DFT results

At the r²SCAN level, KIO3 [Pmn21] shows a volume of the conventional unit cell (Z = 2) of 177.9 Å³ and a volume per atom of 17.79 Å³.

According to r2SCAN+rVV10, Cs<sub>8</sub>FeAu<sub>8</sub>I<sub>16</sub>Br<sub>7</sub> [P1] has a unit cell volume (Z = 1) of 1534 Å³.

At the PET-OMAD-S (machine-learned potential) level, CuPt-ordered Ga<sub>2</sub>PAs [R3m] shows a volume of the unit cell (hexagonal axes) of 256.5 Å³, a number of atoms in the cell of 12 and a volume per atom of 21.37 Å³.

According to rev-vdW-DF2, cristobalite-type GeO<sub>2</sub> [P4<sub>1</sub>2<sub>1</sub>2] has a volume of the unit cell of 175.6 Å³ and a number of formula units Z of 4.

According to GGA-PBEsol, LuNb<sub>2</sub>Al<sub>4</sub> [I4/mmm] has a conventional cell volume of 250.0 Å³ and a number of formula units Z of 2.

According to r2SCAN+rVV10, AgTcF7 [P-1] has a unit cell volume (Z = 2) of 250.4 Å³.

At the r2SCAN+rVV10 level, Cs<sub>2</sub>SbBr<sub>5</sub> [Pnma] shows a volume of the unit cell of 1218 Å³, a number of atoms in the cell of 32 and a volume per atom of 38.05 Å³.

At the optB88-vdW level, NbMo<sub>5</sub>PtIr [Pmm2] shows a unit cell volume (8 atoms) of 127.9 Å³.